Calculated properties

When Mn3Co5Pt2 (P3m1) is calculated with DFT (PBEsol) (remark: doubtful), the cell volume per atom is 11.4 Å3/atom.